compound  space group  functional  result
monoclinic Cs2YPuS4  P2/m  r2SCAN+rVV10  onset of opposite-spin states below the top of the valence band 1.65 eV; energy separation between the spin-up and spin-down conduction band minima 0.41 eV
orthorhombic CuPdAsS2  Cmc21  r2SCAN meta-GGA  bulk elastic modulus 103 GPa
monoclinic SbSe2  C2/m  vdW-DF-cx  heat of formation -0.21 eV atom⁻¹
monoclinic Na2Ag(CO3)2  P21/c  r2SCAN meta-GGA  b-axis hole mass m_h,b 2.9 m_0; valence-band hole effective mass at an angle of 2° to c 7.5 m_0
tetragonal UMg3Ir4  P4/mmm  time-dependent r2SCAN  position of the main maximum of −Im(1/ε) in TD-DFT 24.2 eV
rhombohedral RbAg2BiBr6  R3  r2SCAN+rVV10  heat of formation -0.89 eV atom⁻¹
LiZnP(110) on an YScO3(100) substrate, lattice match 2  -  r2SCAN+rVV10 with HSE06 band edges  valence band discontinuity ΔE_v (positive if higher in the film) 3.12 eV; conduction band discontinuity ΔE_c (positive if higher in the film) -1.33 eV
Ca2LaZn2Si2  R-3m  r2SCAN+rVV10  G 30.1 GPa; modulus of elasticity 74.6 GPa; Poisson ratio 0.24; mass density 3.79 g/cm3; incompressibility K 44.3 GPa; A_U 2.5